Computed values

Al<sub>7</sub>Ga<sub>3</sub>Co<sub>2</sub>Zr<sub>2</sub> (Pma2, no. 28) by r2SCAN meta-GGA -> magnetic moment per formula unit 0.00 μB
Co2Pd (I4/mmm) by r2SCAN meta-GGA -> magnetic moment per formula unit 4.19 μB
InIr<sub>2</sub>La<sub>5</sub> (I4/mcm, no. 140) by r2SCAN meta-GGA -> magnetic moment per formula unit 0.90 μB
LiTiPd (P4/nmm) by BEEF-vdW -> magnetic moment per formula unit 0.00 μB
Zr2VS4Te2 (Cm) by r2SCAN meta-GGA (remark: another spin order may be lower) -> magnetic moment per formula unit 1.35 μB
IrNi<sub>3</sub>Co<sub>2</sub> (Cmmm, no. 65) by r2SCAN meta-GGA -> magnetic moment per formula unit 7.07 μB
CuCsSO<sub>4</sub> (F-43m, no. 216) by r2SCAN meta-GGA -> magnetic moment per formula unit 0.00 μB
FeRuCTe (Pmn2<sub>1</sub>, no. 31) by GGA-PBE (remark: another spin order may be lower) -> magnetic moment per formula unit 1.63 μB
InY<sub>2</sub>Se (P6<sub>3</sub>/mmc, no. 194) by r2SCAN+rVV10 -> magnetic moment per formula unit 0.00 μB
TiBF (Cmcm) by r2SCAN+rVV10 -> magnetic moment per formula unit 0.00 μB
AlCoSc<sub>4</sub> (F-43m, no. 216) by revTPSS -> magnetic moment per formula unit 0.00 μB
cubic V<sub>2</sub>AlO<sub>4</sub> by GGA-PBEsol (remark: other calculations of this phase find no net moment) -> magnetic moment per formula unit 1.07 μB